DFT results

## orthorhombic Ca5In2Sb6 (space group #55)
r2SCAN+rVV10 results
average Bader volume of Ca: 15.2 Å3
average Bader volume of In: 25.7 Å3
average Bader volume of Sb: 44.2 Å3